Simulation summary

Formula & Space group & Functional & Result \\
\hline
KTl$_2$WF$_6$ (potassium thallium tungsten fluoride) & P2$_1$/c & r2SCAN+U & site moments (W) 1.51 μB \\
Sc-Zr-Cu-Al compound Sc$_2$ZrCu$_3$Al$_3$ & Amm2 & r2SCAN meta-GGA & resistivity times mean free path along worst axis 33.0 ×10⁻¹⁶ Ω m² \\
Ca$_3$RhC$_4$ (calcium rhodium carbide) & Immm & r2SCAN meta-GGA & spin polarisation of the current, negative for the minority spin 0.00 %; lowest plasma frequency of any direction 1.42 eV; highest plasma frequency of any direction 4.97 eV; resistivity times mean free path 16.8 10⁻¹⁶ Ω m²; resistivity times mean free path, along the best axis 8.6 10⁻¹⁶ Ω m²; resistivity times mean free path, along the worst axis 77.1 10⁻¹⁶ Ω m² \\
Y$_3$CoIn$_3$Si$_2$ (yttrium cobalt indium silicide) & P$\bar{6}$2m & r2SCAN meta-GGA & net moment 0.00 μB/atom \\
CuRhSnSe$_4$ (copper rhodium tin selenide) & Imma & r2SCAN meta-GGA & rms displacement along one axis at 298 K (Cu) 0.114 Å; rms displacement along one axis at 298 K (Rh) 0.070 Å; rms displacement along one axis at 298 K (Sn) 0.089 Å; rms displacement along one axis at 298 K (Se) 0.081 Å \\
BeSeTe$_2$Zn$_2$ & P6$_3$mc & HSE06 hybrid DFT & mean electron mass 0.17 m_e \\
Ti2Ta3W2N8 & P63/mmc & r2SCAN meta-GGA & density 11.59 g/cm³; cohesive energy 6.89 eV/atom; states at Fermi level 0.40 per eV per atom \\
C$_{15}$H$_{23}$AlSi & P$\bar{1}$ & r2SCAN+rVV10 & hole mass (at 14° from [1−10]) 2.1 m_e; hole mass (at 9° from [111]) 7.0 m_e; hole mass (at 7° from [11−1]) 12 m_e \\